{"formula": "Y₃Ir₂PdIn₂Sn", "sg": "No. 38", "case": "(010) slab, terminated by a half-occupied layer of YPdSn, with In beneath", "xc": "DFT-r2SCAN", "surface energy [J/m2]": 1.4}
{"formula": "wurtz-stannite Cu₂HgSiS₄", "xc": "DFT-r2SCAN", "hole mass (along a) [m_e]": 0.60, "hole mass (along c) [m_e]": 1.9, "hole mass (along b) [m_e]": 2.4}
{"formula": "rhodium(001) coating on Al-terminated 211 MAX-structured Ti₂AlC(0001)", "xc": "r2SCAN+rVV10", "remark": "this method failed its lab check", "work of separation [J/m²]": 5.62, "work of adhesion (at most twice the metal's surface energy) [J/m²]": 5.62, "contact angle [degrees]": 34}
{"formula": "Y₂PtCu₃Ge₄", "sg": "No. 115", "xc": "DFT-r2SCAN", "remark": "metallic, and in good metals electrons carry most of the heat", "bulk over shear modulus": 3.29, "longitudinal sound speed [km/s]": 4.44, "transverse sound speed [km/s]": 2.07, "mean sound speed [km/s]": 2.33, "Debye temperature [K]": 268, "minimum lattice thermal conductivity [W/(m K)]": 0.72}
{"formula": "Rb₂KNp₂O₇", "sg": "No. 2", "xc": "r2SCAN+U", "nearest neighbours (Np–O) [Å]": 1.92, "nearest neighbours (Rb–O) [Å]": 2.86, "nearest neighbours (K–O) [Å]": 2.99}
{"formula": "NpMoO4", "sg": "Cmmm", "xc": "r2SCAN+U", "magnetic moment [μB/atom]": 0.8}
{"formula": "NaCaIrH₆", "sg": "No. 216", "case": "n-type carriers", "xc": "HSE06 + SOC", "Seebeck coefficient at 300 K (doping 1e+18 per cm³) [μV/K]": -506, "Seebeck coefficient at 300 K (doping 1e+19 per cm³) [μV/K]": -310, "Seebeck coefficient at 300 K (doping 1e+20 per cm³) [μV/K]": -132, "Seebeck coefficient at 300 K (doping 1e+21 per cm³) [μV/K]": -34}
{"formula": "CuRhO₂", "sg": "No. 194", "xc": "DFT-r2SCAN", "bulk modulus [GPa]": 184}
{"formula": "Co₃Si", "sg": "No. 59", "xc": "PET-OMat-S (machine-learned potential)", "volume [Å³/atom]": 11}
{"formula": "HfOxNy glass (N/(N+O) = 0.35)", "xc": "r2SCAN+rVV10", "remark": "a learned potential made the glass; this method failed its lab check; its conductivities tend to be low", "Allen-Feldman thermal conductivity at 300 K [W/(m K)]": 0.827, "thermal diffusivity at 300 K [mm²/s]": 0.331}
{"formula": "CoCu", "sg": "P-3m1", "case": "double counting: fixed, bands: r2scan, kelvin: 600", "xc": "r2SCAN+DMFT at 600 K with a fixed double counting, paramagnetic", "paramagnet's gap by DMFT [eV]": 0.0, "paramagnet's largest lasting local moment along one axis by DMFT [μB]": 0.55, "largest instantaneous local moment along one axis by DMFT [μB]": 1.53}
{"formula": "NiRhF₆", "sg": "No. 149", "xc": "HSE12s", "calculated gap between filled and empty levels [eV]": 2.659, "largest spin moment on one atom [μB]": 1.829}